DFT results

Q: What does r²SCAN+U give for knebelite (MnFeSiO4)?
A: The largest local spin moment inside an integration sphere is 4.25 μB, the splitting between spin-up and spin-down bands averaged over the top 1 eV of filled states is 0.005 eV, the splitting between spin-up and spin-down bands averaged over the bottom 1 eV of empty states is 0.036 eV and the total energy of the lowest non-AM ordering minus that of the lowest AM ordering is 1.5 meV per magnetic atom.

Task: estimate the PBEsol result for CaPdNiP2 [I-4m2] (under uniaxial strain of +1.2% in the [001] direction).
Answer: lowest ω_opt(Γ) (< 0 if imaginary) 105.8 cm^-1

Task: estimate the r²SCAN result for Hf3TiCr8 [P3m1].
Answer: number of 5d electrons per hafnium atom in filled states 3.1, band center ε_5d − E_F of occupied Hf states -1.77 eV, number of 3d electrons per titanium atom in filled states 2.8, band center ε_3d − E_F of occupied Ti states -1.32 eV, number of 3d electrons per chromium atom in filled states 5.2 and band center ε_3d − E_F of occupied Cr states -1.68 eV

Q: What does LDA give for RhSn4 [P4/nbm]?
A: The computed band gap E_g is 0.00 eV.

Q: What does r²SCAN+rVV10 give for Li2PbRuCl8 [P-1]?
A: The mean atoms-in-molecules (AIM) basin volume for Li is 3.8 Å^3, the mean atoms-in-molecules (AIM) basin volume for Pb is 24.3 Å^3, the mean atoms-in-molecules (AIM) basin volume for Ru is 12.5 Å^3 and the mean atoms-in-molecules (AIM) basin volume for Cl is 29.9 Å^3.

Q: What does MS2 give for Mg2SeTe [P4/mmm]?
A: The electron effective mass m* is 0.25 m_0.

Q: What does r²SCAN give for ErCoC [P4_2/mmc]?
A: The 11 component of the elastic stiffness tensor in Voigt notation is 355 GPa, the 12 component of the elastic stiffness tensor in Voigt notation is 44.0 GPa, the 13 component of the elastic stiffness tensor in Voigt notation is 71.8 GPa, the 33 component of the elastic stiffness tensor in Voigt notation is 218 GPa, the 44 component of the elastic stiffness tensor in Voigt notation is 52.7 GPa and the 66 component of the elastic stiffness tensor in Voigt notation is 39.0 GPa.

Q: What does HSE06 give for MoTi8 [I4/mmm]?
A: The computed band gap E_g is 0.00 eV.

Task: estimate the HSE06 result for Tl2VF7 [Fd-3m].
Answer: computed band gap E_g 2.10 eV

Q: What does PBEsol give for a neutral In interstitial in SrIn5 [F-43m] (24-atom cell)?
A: The density of electronic states g(E) within roughly 0.4 eV on either side of the Fermi level is 0.470 states/eV per atom.

Task: estimate the PBEsol result for CaMg2PAs [P3m1].
Answer: lowest ω_opt(Γ) (< 0 if imaginary) 134.5 cm^-1, average high-frequency dielectric constant 8.640, direction-averaged CLTE at 300 K 13.05 ppm/°C, linear thermal expansion coefficient perpendicular to the c axis at 300 K 11.04 ppm/°C, linear thermal expansivity along c at 300 K 17.09 ppm/°C and Gruneisen gamma at 300 K 1.283

Q: What does PBEsol give for V3CuN [Pm-3m]?
A: The lowest ω_opt(Γ) (< 0 if imaginary) is 176.7 cm^-1.